Computed values

Q: What does r2SCAN+rVV10 give for hexagonal NaSnN in P63mc, #186?
A: The unit cell volume is 104.4 Å³, the number of atoms in the cell is 6 and the volume per atom is 17.40 Å³.

Task: estimate the r2SCAN+rVV10 result for tetragonal ScCr2As2 in I4/mmm, #139.
Answer: unit cell volume 169.8 Å³ and number of atoms in the cell 10

Q: What does GGA-PBEsol give for orthorhombic Hf4InGe in Cmmm, #65?
A: The unit cell volume is 241.2 Å³, the number of formula units Z is 2 and the volume per atom is 20.10 Å³.

Task: estimate the r²SCAN result for SrFeCuAs2 in Cccm.
Answer: unit cell volume (Z = 4) 397.6 Å³

Q: What does GGA-PBE give for hexagonal Mo2ZrN3 in P-6m2, #187?
A: The unit cell volume is 128.9 Å³, the number of formula units Z is 2 and the volume per atom is 10.74 Å³.

Q: What does r²SCAN give for Ba3PtGa2 in C2/c?
A: The unit cell volume is 799.0 Å³, the number of atoms in the cell is 24 and the volume per atom is 33.29 Å³.

Q: What does r2SCAN+D4 give for tetragonal Pb4Ga4GeS12 in P-421c, #114?
A: The unit cell volume is 1003 Å³ and the number of atoms in the cell is 42.

Q: What does HSEsol give for tetragonal La3Hg2 in I4/mmm, #139?
A: The unit cell volume (Z = 2) is 300.8 Å³.

Q: What does AM05 give for cubic PbGe in F-43m, #216?
A: The unit cell volume is 260.1 Å³ and the number of formula units Z is 4.

Q: What does MACE-MPA-0 (machine-learned potential) give for PdNi4 in C2/m?
A: The unit cell volume is 119.8 Å³ and the number of atoms in the cell is 10.

Task: estimate the WC result for monoclinic Cd2Hg3ZnS6 in Cm, #8.
Answer: unit cell volume (24 atoms) 589.9 Å³

Task: estimate the r²SCAN result for monoclinic Sc2Co3Si5 in C2/c, #15.
Answer: unit cell volume 542.0 Å³ and number of formula units Z 4

Q: What does r²SCAN give for Y3InGe in Fmm2?
A: The unit cell volume is 4221 Å³ and the number of formula units Z is 32.

Task: estimate the r²SCAN result for rhombohedral ZrV3O6 in R-3, #148.
Answer: unit cell volume (hexagonal axes, 60 atoms) 721.1 Å³

Task: estimate the r2SCAN+rVV10 result for trigonal Ni4B9N9Br8 in P3m1, #156.
Answer: unit cell volume 463.2 Å³ and number of atoms in the cell 30

Task: estimate the r2SCAN+rVV10 result for triclinic GeSbBr8 in P-1, #2.
Answer: unit cell volume (20 atoms) 652.2 Å³ and volume per atom 32.61 Å³

Q: What does r2SCAN+rVV10 give for monoclinic BaLa5Se6 in C2/m, #12?
A: The unit cell volume (24 atoms) is 698.4 Å³.

Task: estimate the HSE result for cubic Laves phase LaIr2.
Answer: unit cell volume (24 atoms) 451.0 Å³

Q: What does HSEsol+SOC give for rhombohedral CoPdSi4 in R-3m, #166?
A: The unit cell volume (hexagonal axes, Z = 3) is 245.7 Å³ and the volume per atom is 13.65 Å³.

Q: What does AM05 give for triclinic BaSrAgAuO4 in P-1, #2?
A: The unit cell volume (8 atoms) is 132.6 Å³ and the volume per atom is 16.58 Å³.

Q: What does r2SCAN+rVV10 give for trigonal GeSi5C6 in P3m1, #156?
A: The unit cell volume is 126.7 Å³ and the number of atoms in the cell is 12.

Task: estimate the r²SCAN result for hexagonal Hf7Rh3 in P63mc, #186.
Answer: unit cell volume 403.2 Å³ and number of atoms in the cell 20

Task: estimate the r²SCAN result for Sc6SbSe4 in Cmcm.
Answer: unit cell volume (44 atoms) 942.0 Å³

Q: What does optB88-vdW give for monoclinic LuSbI6 in C2, #5?
A: The unit cell volume is 685.7 Å³ and the number of atoms in the cell is 16.

Task: estimate the HSE result for tetragonal yttrium oxide chloride.
Answer: unit cell volume 101.4 Å³ and number of formula units Z 2

Task: estimate the vdW-DF-cx result for monoclinic zinc tungsten oxide in C2/c, #15.
Answer: unit cell volume 284.3 Å³ and number of atoms in the cell 24

Q: What does GGA-PBE give for Ag2AlGaTe4 in I-4?
A: The unit cell volume is 502.1 Å³ and the number of formula units Z is 2.

Task: estimate the r²SCAN result for alpha-MnTe in P63/mmc.
Answer: unit cell volume 97.88 Å³ and number of formula units Z 2

Task: estimate the PET-MAD-S 1.6 (machine-learned potential) result for AgCu2AsTe4 in I-42m.
Answer: unit cell volume 450.4 Å³ and number of formula units Z 2

Task: estimate the GGA-PBE result for tetragonal HfZrCu2Si4 in P4mm, #99.
Answer: unit cell volume 123.7 Å³ and number of formula units Z 1

Task: estimate the r²SCAN result for monoclinic RbCuF4 in P21/c, #14.
Answer: unit cell volume 182.0 Å³ and number of formula units Z 2

Q: What does r2SCANh give for BaTa4O6 in P4/mmm?
A: The unit cell volume is 142.3 Å³ and the number of atoms in the cell is 11.